DFT results

monoclinic Pt2SnHfS8 (C2/m) by r2SCAN => volume 21.7 Å^3/atom
Ca4MgSn3 (I4/mcm) by r2SCAN => volume 28.6 Å^3/atom
BaCeCuSeS2 (Cmcm) by r²SCAN+rVV10 => volume 25.7 Å^3/atom
MgSi0.5Ge0.5N2 (Pna21), random alloy by r2SCAN => volume 11.2 Å^3/atom
Ca7Sb3O2 (I4/mmm) by HISS => volume 24.3 Å^3/atom
AgCuOsCl6 (P-31c) by r2SCAN => volume 21.7 Å^3/atom
tetragonal Ru2RhTa (I-4m2) by MS1 => volume 14.4 Å^3/atom
orthorhombic Sc4N2Te3 (Pnma), ε_[100] = -1.5%, uniaxial by PBEsol => volume 21.8 Å^3/atom
tetragonal Bi2Mn2K (I4/mmm) by r²SCAN+rVV10 => volume 28.6 Å^3/atom
trigonal TlGeRuO6 (P312) by r2SCAN => volume 11.6 Å^3/atom
orthorhombic Ir3Ni3Zr2 (Pmmm) by r2SCAN => volume 14.3 Å^3/atom
triclinic TcBaLi2Cl8 (P-1) by r²SCAN+rVV10 => volume 24.8 Å^3/atom
CuHF3 (P21/c) by r²SCAN+U => volume 10.3 Å^3/atom
monoclinic HfRb2Br4I2 (C2/m) by PET-MAD-S 1.6 (machine-learned potential) => volume 37.6 Å^3/atom
orthorhombic MgCs6Ge8 (Pnnm) by HSE06 => volume 40.2 Å^3/atom
Ca2MnCrN4 (Pmmn) by r2SCAN => volume 13.3 Å^3/atom